First-principles data

formula	space group	method	result
orthorhombic Y₆Rh₂Al	Immm, #71	r²SCAN	average Bader charge of Y 1.16 e; average Bader charge of Rh -2.37 e; average Bader charge of Al -2.22 e
triclinic C₁₂H₁₂Br₂N₂Zn	P1̄, #2	r2SCAN+rVV10	average Bader charge of N -1.37 e; average Bader charge of H 0.07 e; average Bader charge of Zn 1.12 e; average Bader charge of C 0.17 e; average Bader charge of Br -0.64 e
tetragonal RbKGa₃	I4/mmm, #139	r²SCAN	average Bader charge of Rb 0.67 e; average Bader charge of K 0.75 e; average Bader charge of Ga -0.47 e
tetragonal MgTiCo₂	P4/mmm, #123	r²SCAN	average Bader charge of Mg 1.55 e; average Bader charge of Ti 1.30 e; average Bader charge of Co -1.43 e
Cu6Zn3Sn3Se4S8	Cm	r²SCAN	average Bader charge of Cu 0.50 e; average Bader charge of Zn 0.90 e; average Bader charge of Sn 1.42 e; average Bader charge of Se -0.72 e; average Bader charge of S -0.88 e
rhombohedral SrNi₅In	R3̄m, #166	r²SCAN	average Bader charge of Sr 1.27 e; average Bader charge of Ni -0.30 e; average Bader charge of In 0.24 e
Mg2PdAu6	C2/m	r²SCAN	average Bader charge of Mg 1.64 e; average Bader charge of Pd -0.40 e; average Bader charge of Au -0.48 e
orthorhombic La₄GeCBi	Cmcm, #63	r²SCAN	average Bader charge of La 1.43 e; average Bader charge of Ge -2.03 e; average Bader charge of C -1.94 e; average Bader charge of Bi -1.76 e
monoclinic BiP₄O₁₂	C2/c, #15	r²SCAN	average Bader charge of Bi 2.42 e; average Bader charge of P 3.88 e; average Bader charge of O -1.49 e
tetragonal Ba₂PaZrO₆	P4/mmm, #123	r²SCAN	average Bader charge of Ba 1.57 e; average Bader charge of Pa 2.68 e; average Bader charge of Zr 2.55 e; average Bader charge of O -1.39 e
orthorhombic Sr₅Al₂As₆	Pbam, #55	r2SCAN+rVV10	average Bader charge of Sr 1.41 e; average Bader charge of Al 1.83 e; average Bader charge of As -1.79 e
tetragonal NdBi₂O₄I	P4/mmm, #123	r²SCAN	average Bader charge of Nd 2.26 e; average Bader charge of Bi 1.83 e; average Bader charge of O -1.32 e; average Bader charge of I -0.65 e
Sc3S4	Cmmm	r²SCAN	average Bader charge of Sc 1.79 e; average Bader charge of S -1.34 e
orthorhombic bismuth orthoborate	Pna2₁, #33	r²SCAN	average Bader charge of Bi 2.05 e; average Bader charge of B 2.40 e; average Bader charge of O -1.49 e
monoclinic K₂Na₂NpO₄	C2/m, #12	r2SCAN+U	average Bader charge of K 0.80 e; average Bader charge of Na 0.84 e; average Bader charge of Np 2.39 e; average Bader charge of O -1.42 e
rhombohedral cesium uranyl trinitrate	R3̄c, #167	r²SCAN	average Bader charge of Cs 0.94 e; average Bader charge of U 3.05 e; average Bader charge of N 0.89 e; average Bader charge of O -0.60 e
Rh10As4P	R-3m	r²SCAN	average Bader charge of Rh -0.09 e; average Bader charge of As 0.22 e; average Bader charge of P 0.06 e
CdIn2Se4	I-42m	r2SCAN+rVV10	average Bader charge of Cd 0.77 e; average Bader charge of In 1.12 e; average Bader charge of Se -0.75 e
tetragonal Rb₃AuF₇	P4/mbm, #127	r²SCAN	average Bader charge of Rb 0.92 e; average Bader charge of Au 1.87 e; average Bader charge of F -0.66 e
Ba4Hg3Tl	I4/mmm	r²SCAN	average Bader charge of Ba 1.14 e; average Bader charge of Hg -1.10 e; average Bader charge of Tl -1.25 e
monoclinic CH₉Cl₂N₅	P2₁/c, #14	r2SCAN+rVV10	average Bader charge of C 1.80 e; average Bader charge of H 0.48 e; average Bader charge of N -0.93 e; average Bader charge of Cl -0.75 e
monoclinic K₂PaCl₄F₂	C2/m, #12	r2SCAN+rVV10	average Bader charge of K 0.89 e; average Bader charge of Pa 2.64 e; average Bader charge of Cl -0.73 e; average Bader charge of F -0.74 e
trigonal Y₉In₃N₂	P3̄m1, #164	r²SCAN	average Bader charge of Y 1.34 e; average Bader charge of In -2.40 e; average Bader charge of N -2.11 e
rhombohedral SrScBi₂	R3̄m, #166	r2SCAN+rVV10	average Bader charge of Sr 1.37 e; average Bader charge of Sc 1.53 e; average Bader charge of Bi -1.45 e